Computed values

- orthorhombic CaSn2Se3 [Immm], sheared by +1.5% between the [001] and [010] axes: r2SCAN (remark: doubtful) long-wavelength refractive index (mean over directions) 3.976